Computed values

crystal & symmetry & functional & result \\
\hline
AgZnInSe3 & Cm & r2SCAN+rVV10 & electron effective mass along b 0.078 mₑ; effective mass of electrons at an angle of 28° to the normal of the ab plane 0.097 mₑ; electron effective mass me* at 28° from a 0.10 mₑ \\
Rb3Ca2SnCl9 & P-3m1 & r2SCAN+rVV10 & mn* parallel to the (001) plane 0.66 mₑ; conduction-band effective mass along c 4.7 mₑ \\
Rb3La2NdO6 & C2/m & r2SCAN & effective mass of electrons at an angle of 3° to the normal of the ab plane 0.63 mₑ; electron effective mass perpendicular to that direction 0.70 mₑ \\
LaTmS3 & Pnma & r2SCAN & electron effective mass along b 0.38 mₑ; me*[100] 0.53 mₑ; conduction-band effective mass along c 0.56 mₑ \\
chalcopyrite In0.5Al0.5As & I-42d & r2SCAN+rVV10 & mn* parallel to the (001) plane 0.092 mₑ; conduction-band effective mass along c 0.094 mₑ \\
(NH4)2CrF6 & P-3m1 & r2SCAN+U+rVV10 & conduction-band effective mass along c 4.4 mₑ \\
TiVF6 & R-3 & r2SCAN+U & mn* parallel to the (001) plane 6.9 mₑ; conduction-band effective mass along c 8.6 mₑ \\
HgSnCl4 & C2/c & r2SCAN+rVV10 & me*[100] 0.34 mₑ; electron effective mass along b 1.5 mₑ; effective mass of electrons along the ab-plane normal 2.4 mₑ \\
lead(II) hexacyanoferrate(II) & P-3 & r2SCAN+rVV10 & mn* parallel to the (001) plane 2.0 mₑ; conduction-band effective mass along c 3.1 mₑ \\
iodine trioxide & P-1 & r2SCAN+rVV10 & effective mass mn* for electrons 3° away from [011] 0.41 mₑ; effective mass mn* for electrons 4° away from [01−1] 0.64 mₑ; electron effective mass m* along a direction tilted 4° from the reciprocal axis a* 4.6 mₑ \\
C6H13InO3 & P1 & r2SCAN+rVV10 & effective mass mn* for electrons 10° away from [110] 1.9 mₑ; effective mass of electrons at an angle of 5° to the normal of the ab plane 2.4 mₑ; effective mass mn* for electrons 5° away from [1−10] 5.6 mₑ \\
C8H10CdK2N2 & C2/c & r2SCAN+rVV10 & electron effective mass along b 1.7 mₑ; effective mass of electrons at an angle of 5° to the normal of the ab plane 6.6 mₑ; electron effective mass me* at 5° from a 7.8 mₑ \\
Ba5Bi5O13 & C2 & r2SCAN & effective mass mn* for electrons 8° away from [101] 0.46 mₑ; electron effective mass along b 1.1 mₑ; electron effective mass me* at 21° from a 4.2 mₑ \\
Mg3FeO4 & P21/m & r2SCAN+U & electron effective mass along b 3.8 mₑ \\
Sr2WO5 & Pnma & r2SCAN & electron effective mass along b 0.54 mₑ; conduction-band effective mass along c 15 mₑ; me*[100] 24 mₑ \\
TlCO3 & R-3 & r2SCAN & mn* parallel to the (001) plane 0.65 mₑ; conduction-band effective mass along c 1.7 mₑ \\
BiCdO3 & R3 & r2SCAN & mn* parallel to the (001) plane 3.0 mₑ; conduction-band effective mass along c 1.3 mₑ \\
NaOH·4H2O & C2 & r2SCAN+rVV10 & electron effective mass along b 0.52 mₑ; effective mass mn* for electrons 3° away from [10−1] 0.54 mₑ; effective mass of electrons at an angle of 26° to the normal of the ab plane 0.55 mₑ \\
CsInPu2Cl8 & P2/m & r2SCAN+rVV10 & electron effective mass along b 32 mₑ \\
Tm3GaO6 & Cmc21 & r2SCAN & conduction-band effective mass along c 0.42 mₑ; me*[100] 0.46 mₑ; electron effective mass along b 0.46 mₑ \\
CsYMnTe3 & Cmcm & r2SCAN+rVV10 & conduction-band effective mass along c 1.1 mₑ; me*[100] 1.4 mₑ; electron effective mass along b 14 mₑ \\
LiHfF5 & C2/c & r2SCAN & conduction-band effective mass along c 1.1 mₑ \\
CaGa4O7 & Pmn21 & r2SCAN & conduction-band effective mass along c 0.37 mₑ; electron effective mass along b 0.38 mₑ; me*[100] 0.39 mₑ \\
CaMn(BO3)2 & R-3 & r2SCAN+U & mn* parallel to the (001) plane 6.4 mₑ \\